Compound, Symmetry, Functional, Modulus of elasticity in shear [GPa], Young's modulus [GPa], Poisson's coefficient ν, Density [g/cm³], Bulk modulus (K) [GPa], AU
rhombohedral Zr₂SnP, "R3m, no. 160", r²SCAN, 38.4, 103, 0.35, 6.50, 110, 3.2